Simulation summary

Q: What does r2SCAN give for tetragonal CoGa3Ni2 (P4/mmm)?
A: The lowest optical phonon at the zone centre (negative if imaginary) is 108.7 cm⁻¹.

Task: estimate the r2SCAN result for Ca on Ga's site next to a vacancy of O in beta-Ga2O3 (C2/m).
Answer: metastable transition level above valence band (+1/0) 2.54 eV and metastable transition level above valence band (0/-1) 1.66 eV

Task: estimate the r²SCAN, quasi-harmonic to first order result for orthorhombic lutetium orthoaluminate.
Answer: mean linear thermal expansion at 300 K by r2SCAN 7.1 10⁻⁶/K, mean linear thermal expansion from 300 to 1000 K by r2SCAN 8.7 10⁻⁶/K, mean Grüneisen parameter at 300 K by r2SCAN 1.52 and thermal pressure coefficient at 300 K by r2SCAN 4.56 MPa/K

Task: estimate the r²SCAN+rVV10 result for Fm-3m CaF2(110) on Pmc21 ScAlN2(110) [wurtzite (10-10)], fit 2.
Answer: work of separation 1.31 J/m², shortest distance across 1.84 Å and interface dipole -1.51 eV

Task: estimate the HISS result for orthorhombic Cu2GeO4 (Fddd) (+2% equibiaxial strain in (110)).
Answer: volume 11 Å³/atom

Q: What does vdW-DF-cx give for tetragonal RuTa3 (P4/mmm)?
A: The formation energy is -0.3 eV/atom.

Q: What does r2SCAN give for orthorhombic Dy6Ni2Sn (Immm)?
A: The interband ε2 (0.5 eV) is 72, the interband ε2 (0.75 eV) is 50, the interband ε2 (1 eV) is 35, the interband ε2 (1.25 eV) is 26, the interband ε2 (1.5 eV) is 24 and the interband ε2 (2 eV) is 17.

Task: estimate the evGW0 from r²SCAN result for zinc-blende magnesium selenide (F-43m).
Answer: least direct gap by evGW0 4.82 eV
Experimentally, it has a band gap of 4.05 eV (zinc blende, 300 K).

Q: What does r2SCAN give for orthorhombic Co2CrIr (Amm2)?
A: The formation energy is 0.0 eV/atom.

Q: What does r2SCAN give for tetragonal CrNiPd2 (P4/mmm)?
A: The magnetic moment is 0.2 μB/atom.

Q: What does r2SCAN give for tetragonal Ag4In8La (I4/mmm)?
A: The electrons per atom (filled shells, La 5d) is 2.3, the band centre from the Fermi level (filled shells, La 5d) is -2.22 eV, the electrons per atom (filled shells, La 4f) is 0.2, the band centre from the Fermi level (filled shells, La 4f) is -1.03 eV, the electrons per atom (filled shells, Ag 4d) is 9.8 and the band centre from the Fermi level (filled shells, Ag 4d) is -5.50 eV.

Q: What does HSE06 give for RhAg2Zn5 (I4/mmm) (remark: doubtful: it includes the strain energy of another functional's geometry)?
A: The formation energy is -0.2 eV/atom.